Simulation summary

Task: estimate the the RPA on the bulk modulus (on r²SCAN's orbitals) result for Y2Rh3AuHg2 [P-4m2].
Answer: bulk modulus by the RPA 125 GPa